Simulation summary

When a (0001)-oriented surface of La₂Rh₃Cu [R3̄m] is calculated with r2SCAN (remark: perhaps lowered by a distortion), the surface energy is 1.35 J/m².
When La3Ni2Ru [P4/mmm] is calculated with r2SCAN, the interband ε2 (0.5 eV) is 47, the interband ε2 (0.75 eV) is 52, the interband ε2 (1 eV) is 39, the interband ε2 (1.25 eV) is 32, the interband ε2 (1.5 eV) is 28 and the interband ε2 (2 eV) is 20.
We ran HSE06 on a V_Se center in Zn₃GaAlSe₆ [R3] (3a site at (0, 0, 0.29)) (remark: further charges may be stable) and found that its transition level above valence band (+2/0) is 1.36 eV, its transition level below conduction band (+2/0) is 1.23 eV, its transition level above valence band (0/-2) is 2.25 eV and its transition level below conduction band (0/-2) is 0.33 eV.
When Ag6InBr12 [R-3] is calculated with r2SCAN+rVV10, the volume is 27.5 Å³ per atom.
When a (110)-oriented surface of W₄Rh₅Zn [P4/mmm] (7.8 Å thin film) is calculated with HISS, the work function is 4.68 eV.
When IrTe₆Cl₃ [R3̄c] is calculated with r2SCAN shifted to the HSE06 gap+SOC, the calculated onset above band gap is 0.43 eV, the onset of direct absorption at 10 per μm is 2.18 eV, the direct absorption at 589 nm is 5.6 per μm and the efficiency of an ideal solar cell 0.5 μm thick by direct absorption is 20.1 %.
We ran r2SCAN+rVV10 on Sr₂Sn₂AsP [P4mm] and found that its bulk modulus is 45 GPa.
We ran r2SCAN with hybrid band edges on Tm₀.₇Al₀.₃O₀.₉₁N₀.₃₉/Si (remark: a learned potential made the glass; this method failed its lab check; 4f levels left out) and found that its electron barrier is 1.471 eV and its hole barrier is 1.612 eV.